DFT results

1. RuSbTe in P21, (010) surface, top layer Sb, then Ru, from the bulk band edges: HSE06 hybrid DFT E_vac − E_VBM 5.44 eV
2. ZnBeTe2 in Pmn21, electrons as charge carriers: HSE06 + SOC peak thermoelectric power factor per relaxation time at room temperature 23 ×10¹⁰ W/(m K² s), peak thermoelectric power factor per relaxation time at 600 K 66 ×10¹⁰ W/(m K² s), peak thermoelectric power factor per relaxation time at 900 K 110 ×10¹⁰ W/(m K² s)
3. BaMnPF in P4/nmm: r2SCAN meta-GGA Ba-projected ⟨ω_ph⟩ 101 cm⁻¹, Mn-projected ⟨ω_ph⟩ 174 cm⁻¹, P-projected ⟨ω_ph⟩ 240 cm⁻¹, F-projected ⟨ω_ph⟩ 236 cm⁻¹
4. Mn6SiPo4 in I4/mmm: r2SCAN+rVV10 modulus of rigidity 17 GPa, Young's modulus (Y) 42 GPa
5. Sb7GaP2As6 in Pmm2: DFT (PBEsol) electronic density of states near the Fermi level (within about 0.4 eV) 0.391 states/eV per atom
6. Ca4Al6O12Te in I-43m, at 600 K: r2SCAN meta-GGA percentage ratio of third-order to harmonic forces under classical thermal sampling 21, percent 4-phonon contribution to τ⁻¹ of heat-carrying phonons 32, coherence contribution to lattice thermal conductivity in percent 48
7. CuRhBr6 in C2/m: r2SCAN+rVV10 ΔE_f -0.37 eV per atom
8. LaPdPtSi in P4/nmm: r2SCAN meta-GGA average Bader volume per La atom 20.5 Å^3, average Bader volume per Pd atom 19.2 Å^3, average Bader volume per Pt atom 28.9 Å^3, average Bader volume per Si atom 13.4 Å^3
9. NaCdIn2(PO4)3 in C2/c: r2SCAN meta-GGA ΔE_f -2.26 eV per atom
10. PdNi2Au2In in P3m1: SevenNet-l3i5 (machine-learned potential) (remark: without LO-TO splitting) highest phonon wavenumber at q = 0 (without LO–TO splitting) 198 cm⁻¹
11. MgGeAs2 in I-42d: r2SCAN meta-GGA highest phonon frequency ω_max 322 cm⁻¹, maximum ω_LO(Γ) 322 cm⁻¹, mean phonon frequency 190 cm⁻¹, Debye temp. (from avg. phonon frequency) 365 K, widest phononic band gap 30 cm⁻¹, zero-point vibrational energy 35.4 meV atom⁻¹
12. Sr2Pt4AuSi3 in P-4m2: r2SCAN meta-GGA CIELAB lightness 77, color coordinate a* 6, b* 0.00, CIELAB chroma C* 6
13. HfTiSi2S8 in I-4m2: r2SCAN meta-GGA (remark: without LO-TO splitting) highest phonon wavenumber at q = 0 (without LO–TO splitting) 603 cm⁻¹
14. YPd2Al9 in I41/amd: r2SCAN meta-GGA main component V_zz of the EFG tensor at Y -1.16 ×10²¹ V/m², asymmetry parameter η of the Y EFG tensor 0.00, main component V_zz of the EFG tensor at Pd 2.88 ×10²¹ V/m², asymmetry parameter η of the Pd EFG tensor 0.18, absolute value of eQV_zz/h at the palladium nucleus 46.0 MHz, maximum palladium nuclear quadrupole resonance (NQR) frequency 13.7 MHz
15. film of monoclinic Ga2O3(100) on cubic GeTe(100): r2SCAN+rVV10 with HSE06 band edges valence band step from GeTe to Ga2O3 -3.20 eV, conduction band step from GeTe to Ga2O3 0.688 eV
16. SrPt2S4 in P21/m, (100) surface, top layer S, then S and 2 Pt, from the bulk band edges: r2SCAN meta-GGA E_vac − E_VBM 6.00 eV
17. InSnVCl6 in P312: r2SCAN+U+rVV10 shifted to the HSE06 gap calculated absorption onset relative to the band gap 0.05 eV, direct absorption onset at α = 10 μm⁻¹ 1.74 eV, 589 nm absorption coefficient due to k-conserving transitions 14 per μm, η_max of an ideal 0.5 μm thick solar cell (direct transitions only) 25.8 %
18. MgHf3Co8 in P3m1: r2SCAN meta-GGA resistivity × MFP, worst axis 15.1 ×10⁻¹⁶ Ω m², current spin polarization 36 %
19. Zn2SiTe4 in I-42m, hole-type charge carriers: HSE06 + SOC S (900 K, doping 1e+18 cm⁻³) 670 uV/K, S (900 K, doping 1e+19 cm⁻³) 473 uV/K, S (900 K, doping 1e+20 cm⁻³) 279 uV/K, S (900 K, doping 1e+21 cm⁻³) 115 uV/K
20. C16H12FeN8 in C2/c: r2SCAN+rVV10 3d-projected electron count per Fe site in the occupied bands 6.5, normalized first moment of the occupied Fe 3d projected density of states about the VBM -1.17 eV, 2p-projected electron count per C site in the occupied bands 2.5, normalized first moment of the occupied C 2p projected density of states about the VBM -5.87 eV, 2p-projected electron count per N site in the occupied bands 3.4, normalized first moment of the occupied N 2p projected density of states about the VBM -5.14 eV
21. La4IrSi in P21/m: r2SCAN meta-GGA mean Bader effective charge Q_B of La 1.06 e, mean Bader effective charge Q_B of Ir -2.31 e, mean Bader effective charge Q_B of Si -1.95 e
22. HfZr4TiSi4 in P4/m, (100) surface, top layer a half-occupied layer of Hf, then Si: r2SCAN meta-GGA atom-projected moment m of the Ti atoms closest to the surface 0.65 Bohr magnetons
23. SrCaPd2O6 in Amm2: SevenNet-0+D3(BJ) (machine-learned potential) (remark: doubtful: it relaxed to a cell whose proportions differ from the given one's by over 8%) polycrystalline transverse sound velocity 3.145 km s⁻¹, Θ_D (elastic) 459.4 K
24. Ni2RhSi4 in R-3m: r2SCAN meta-GGA bulk modulus B 178 GPa
25. LaMo4Sb12 in Im-3, double counting: fixed, kelvin: 600: PBEsol+DMFT at 600 K with a fixed double counting, paramagnetic paramagnetic DMFT band gap 0.0 eV, long-time μ_loc (DMFT) 1.40 Bohr magnetons, instantaneous on-site magnetic moment m_inst (DMFT) 2.22 Bohr magnetons
26. La6Ge2AsSe3 in C2/m: r2SCAN+rVV10 calculated VBM–CBM gap 0.00 eV
27. Ca2ZnN2 in I4/mmm: r2SCAN + SOC (remark: The undoped crystal's own electrons and holes change the coefficient by 10 μV/K or more up to 10¹⁹ per cm³ at 900 K, and the second set's often at heavier doping and lower temperature too. Those values hang on the gap, and on giving electrons and holes the same relaxation time. r2SCAN usually makes a gap too narrow. HSE06 gives these bands a gap of 1.63 eV) n_i at 600 K 2.2e+16 per cm³, n_i at 900 K 9.8e+17 per cm³
28. TaNbSi in Fmmm, (110) surface, film thickness 8.8 Å: PET-MAD-S 1.6 (machine-learned potential) surface formation energy 2.71 J/m²
29. CsY(SeO3)Cl2 in P21/c: r2SCAN+rVV10 single-crystal elastic constant C44 4.6 GPa, single-crystal elastic constant C55 8.1 GPa, single-crystal elastic constant C66 13.7 GPa, single-crystal elastic constant C15 0.9 GPa, single-crystal elastic constant C25 1.2 GPa, single-crystal elastic constant C35 4.3 GPa
30. Ba3MgAg2 in P4/mmm: r2SCAN meta-GGA (remark: metallic, and in good metals electrons carry most of the heat) ratio of bulk to shear moduli (K/G) 1.88, v_l 2.76 km s⁻¹, shear-wave speed c_s 1.54 km s⁻¹, mean sound speed 1.71 km s⁻¹, Debye temperature 154 K, κ_L,min 0.29 W/m·K
31. Mg2YAs2, (11-20) film, about 11 Å thick (on the ordered crystal's own axes), with In for the outermost Mg: HSE06 hybrid DFT calculated VBM–CBM gap 0.00 eV
32. CoCrF6 in P-1: r2SCAN+U per-axis rms displacement of Co atoms from equilibrium at 0 K 0.038 Å, per-axis rms displacement of Cr atoms from equilibrium at 0 K 0.038 Å, per-axis rms displacement of F atoms from equilibrium at 0 K 0.061 Å